## amorphous Si19As7Se48.1Te25.9
HSE06 results
remark: a learned potential made the glass
theoretical band gap (tail states excluded): 2.040 eV

## amorphous Si20Sb8Te72
HSE06 results
remark: a learned potential made the glass
theoretical band gap (tail states excluded): 1.619 eV